* Ag1 Au2 In6 Ni3 [R-3, no. 148], +4.5% biaxial strain parallel to (0001): DFT-r2SCAN theoretical energy band gap 0.00 eV
* Sc1 Y4 Zn6 Zr1 [C2/m, no. 12]: SevenNet-l3i5 (machine-learned potential) lowest optical-branch frequency at the BZ center (negative for an imaginary mode) 60.99 cm⁻¹
* Mo1 Nb1 Ti1 [P3m1, no. 156]: DFT-r2SCAN relative increase in electrical resistivity with temperature at 300 K 0.37 % per K, ρ(77 K) 4.1 micro-ohm cm, resistivity of a 8 nm nanowire along the most favorable of the three axes at 300 K 27 micro-ohm cm, current-weighted electron mean free path at 300 K 3.4 nm, Drude lifetime τD at T = 300 K 6.3 fs, electron thermal conductivity ke at 300 K (WF law) 25 W m⁻¹ K⁻¹
* Pt5 Zn6 [Immm, no. 71]: DFT-r2SCAN worst-axis ρ0λ 27.6 ×10⁻¹⁶ Ω m²
* P-3m1 PtSe2(0001) on Fm-3m BaO(100): r²SCAN+rVV10 with HSE06 band edges (remark: this method failed a lab check: a barrier's change between two metals on one substrate) n-type barrier height 2.46 eV, p-type barrier height 0.77 eV
* Sn(100)/CeO₂(111): r²SCAN+rVV10 (remark: this method failed a lab check: a work of adhesion's change between two substrates) interfacial cleavage energy 0.82 J/m^2, work of adhesion (capped at twice the metal surface energy) 0.82 J/m^2, wetting angle 68 deg
* La2 O3, Vac_La-mediated Al_La diffusion, hexagonal, 3- charge state: RPA+ on HSE06's orbitals (remark: The lowest form's or the saddle's largest moves, in the smaller cell and then in HSE06, add up to over 0.8 Å, so HSE06's value is less sure; In earlier runs, with structures that HSE06 relaxed itself, its barrier was 1.51 eV, so r2SCAN's may not suit this or the later methods; this method missed its lab check) migration barrier in the (0 0 1) plane 1.61 eV
* As1 Ba1 H1 Zn1 [P3m1, no. 156]: MACE-MPA-0+D3(BJ) (machine-learned potential) lowest optical-branch frequency at the BZ center (negative for an imaginary mode) 105.0 cm⁻¹
* Mn3(BO3)2 [Pnnm], (011) surface, ending in O over MnO: r²SCAN+U site-projected magnetic moment of the outermost Mn atoms 4.04 μB
* K3 S8 Ti1 Y3 [R-3m, no. 166]: r²SCAN+rVV10 average net Bader charge per K atom 0.81 e, average net Bader charge per Y atom 2.02 e, average net Bader charge per Ti atom 1.93 e, average net Bader charge per S atom -1.31 e
* O11 Sr4 Zr4 [P1, no. 1]: DFT-r2SCAN Psp 4.9 μC/cm2, upper-bound estimate of the polarization reversal barrier Eb 37.0 meV/atom, potential-well depth of the polar phase (upper limit) 37.0 meV/atom, upper limit of the intrinsic coercive field 124 MV/cm, energy of the nonpolar reference structure relative to the polar phase 37.0 meV/atom
* Ca5 P4 V1 [P2₁/m, no. 11]: DFT-r2SCAN atomic volume 23.1 Å³ per atom
* Ca2OTe [P4/nmm], electrons: HSE06+SOC thermopower at 900 K for a doping level of 1e+18 cm⁻³ -528 uV/K, thermopower at 900 K for a doping level of 1e+19 cm⁻³ -332 uV/K, thermopower at 900 K for a doping level of 1e+20 cm⁻³ -150 uV/K
* Al4 Ba2 Cu1 Ir1 [Amm2, no. 38], -1.2% biaxial strain parallel to (100): DFT-r2SCAN atomic volume 23.5 Å³ per atom
* vertical HfS₂/TiNBr heterostructure of monolayers: r²SCAN+rVV10 with HSE06 band edges (remark: this method failed a lab check: barrier for holes) valence band offset ΔEv (positive if lower in HfS₂) -0.057 eV
* Hf3SnO8 [P2]: PBE0 magnetization M 0.00 Bohr magnetons per atom
* Br5 Cs2 Mn1 [P4/mmm, no. 123]: DFT-HSE06 maximum absolute local magnetic moment on Mn (atomic-sphere integration) 3.97 μB
* In6 Mg5 Zn1 [Immm, no. 71]: DFT-r2SCAN E_f -0.09 eV atom⁻¹
* SrYAgTe2Se [Cmcm], at 300 K: r²SCAN+rVV10 cubic anharmonic force as a percentage of the harmonic force at classical thermal displacements 21, four-phonon share of heat-carrying phonon scattering in per cent 9, off-diagonal contribution to lattice thermal conductivity in percent 9
* Ge1 Mg1 P1 [R-3m, no. 166]: DFT-r2SCAN real part of the relative permittivity at 633 nm 8.6, imaginary part of the relative permittivity at 633 nm 2.7
* Co4 Fe6 Ni1 Pt1 [C2/m, no. 12]: PET-OMat-S (machine-learned potential) E_f -0.03 eV atom⁻¹
* Ta3 W4 [I4/mmm, no. 139]: DFT-r2SCAN E_f -0.10 eV atom⁻¹
* Ba2 Lu1 O6 W1 [P4/mmm, no. 123], uniaxially strained by +2% along [100], zero transverse strain: DFT-r2SCAN mean distance to the closest neighbouring atom 2.202 Å, shortest bond length from Ba to its first coordination sphere 2.902 Å, largest Ba–ligand distance in the first coordination shell 3.032 Å
* Co1 Rh1 W2 [P4/mmm, no. 123]: DFT-r2SCAN wavelength of the dip in R(λ) 420 nm, dip reflectivity R_dip 56 %
* amorphous Al2SiO5, Ge on Al's site, mean over sites: DFT-HSE06 (remark: this method failed its lab check; a learned potential made the glass; HSE06 spreads holes too much in silica) effective electron–electron correlation energy U (charge state 0) -0.49 eV
* Cl6 Fe1 Zr1 [C2/c, no. 15]: r²SCAN+U+rVV10 and HSE06 (remark: has imaginary modes) high-frequency dielectric constant 3.35, optical refractive index 1.83, birefringence magnitude 0.160, below-gap reflectance 0.086, electronic polarizability 21.0 Å³ per formula unit, largest ωLO among the polar modes 359 cm⁻¹
* F6 Ni1 Zr1 [R-3, no. 148]: DFT-HSE06 theoretical energy band gap 6.48 eV
* Sn1 Y4 Zn3 [R-3m, no. 166]: DFT-r2SCAN average interband dielectric loss factor ε″ over the 800–2500 nm band 24
* Al1 Ca1 Ir1 Si2 [I-4m2, no. 119]: DFT-r2SCAN calcium 3d density of states at the Fermi energy per eV per calcium atom 0.25, iridium 5d density of states at the Fermi energy per eV per iridium atom 0.38, aluminum 3p density of states at the Fermi energy per eV per aluminum atom 0.089, silicon 3p density of states at the Fermi energy per eV per silicon atom 0.19
* C₁₁H₁₄N₂O₇S [P2₁, no. 4]: r²SCAN+rVV10 average Bader volume per C atom 7.2 Å3, average Bader volume per H atom 5.4 Å3, average Bader volume per O atom 16.8 Å3, average Bader volume per N atom 12.0 Å3, average Bader volume per S atom 6.7 Å3
* CaMg2Rh3O8 [R3m]: DFT-r2SCAN maximum sphere-projected spin moment 0.17 μB
* CuAu₃(100)/Ba₄As₂O(001) stack: r²SCAN+rVV10 (remark: this method failed a lab check: work of separation) work of separation (WoS) 1.68 J/m^2